LaLuAl2O6 (R32) was studied in MACE-MPA-0 (machine-learned potential), where its volume of the conventional unit cell (hexagonal axes, Z = 3) equals 319.1 Å³. Within DFT-r2SCAN, intermetallic Ir$_5$CuGa$_4$ (P4/mmm, tetragonal) is found to have a volume of the unit cell (Z = 1) of 136.3 Å³. intermetallic NiAuGa$_2$ (P$\bar{3}$m1, trigonal) was studied in DFT-r2SCAN, where its unit cell volume equals 64.60 Å³ and its number of formula units Z equals 1. intermetallic LaYGaSn (Amm2, orthorhombic) was studied in DFT-r2SCAN, where its unit cell volume equals 224.9 Å³, its number of formula units Z equals 2 and its volume per atom equals 28.11 Å³. Within rev-vdW-DF2, intermetallic HfMo$_5$ (P4/mmm, tetragonal) is found to have a volume of the conventional unit cell (Z = 1) of 98.11 Å³. the titanium vanadium telluride Ti$_4$VTe$_4$ (I4/m, tetragonal) was studied in DFT-r2SCAN, where its unit cell volume (18 atoms) equals 387.7 Å³ and its volume per atom equals 21.54 Å³. Within DFT-HSE06, PbCuSbTe3 (P21/m) is found to have a volume of the unit cell (12 atoms) of 363.4 Å³ and a volume per atom of 30.28 Å³. intermetallic La$_2$Ni$_5$Al$_5$ (Pm, monoclinic) was studied in DFT-r2SCAN, where its conventional cell volume equals 583.6 Å³ and its number of atoms in the cell equals 36.